DFT results

Crystal & Space group & System & Method & Result \\
\hline
calcium hydride iodide & P4/nmm, No. 129 & at 600 K & r2SCAN+rVV10 & κ$_{lat}$ (a axis) 2.3 W/m-K; b-axis lattice thermal conductivity 2.3 W/m-K; κ$_{lat}$ (c axis) 0.42 W/m-K \\
ZrFeI$_6$ & P-31m, No. 162 & - & r2SCAN+U+rVV10 & V$_{zz}$ at the Fe nucleus -18.4 ×10²¹ V/m²; EFG asymmetry (Fe) 0.00; V$_{zz}$ at the Zr nucleus -0.35 ×10²¹ V/m²; EFG asymmetry (Zr) 0.01; magnitude of e²qQ/h at the Zr site 1.49 MHz; highest Zr NQR frequency 0.446 MHz \\